Simulation summary

orthorhombic AgHg2BS4 [No. 31] by DFT-r2SCAN → unit-cell volume (Z = 2) 333.1 Å³, volume per atom 20.82 Å³